crystal & symmetry & functional & result \\
\hline
MgGe2O5 & #2 & MACE-MPA-0 (machine-learned potential) & Hill shear modulus 78.82 GPa; Young's modulus (Voigt–Reuss–Hill average) 198.6 GPa; Poisson's ratio (Voigt–Reuss–Hill average) 0.260; longitudinal acoustic velocity (polycrystalline average) 7.035 km/s; speed of sound (shear waves, polycrystal) 4.006 km/s; Debye temperature from elastic constants 604.5 K \\
Cs3YSb2Te6 & #12 & r2SCAN+rVV10 & average volume per atom 39.0 Å^3/atom \\
HfZrRh2 & #63 & r2SCAN meta-GGA & average volume of hafnium atoms by Bader partitioning 12.7 Å^3; average volume of zirconium atoms by Bader partitioning 14.3 Å^3; average volume of rhodium atoms by Bader partitioning 22.1 Å^3 \\
Y3Mg3PtCuAu & #174 & r2SCAN meta-GGA & Au 5d orbital occupancy per atom 9.6; DOS-weighted average of E − E_F over occupied Au 5d states -5.14 eV \\